* NiIr3Si2 [P-4m2], (100) surface: r2SCAN adsorption energy of CO by r2SCAN -2.40 eV